Computed values

According to r2SCAN shifted to the HSE06 gap+SOC, KPaGeO5 in C2/c has a refractive index in the long-wavelength limit of 1.77, a high-frequency dielectric constant ε∞ of 3.15, a n(589 nm) of 1.80, an optical anisotropy Δn in the long-wavelength limit of 0.054, a refractive-index anisotropy at 589 nm of 0.058 and a Vd of 43.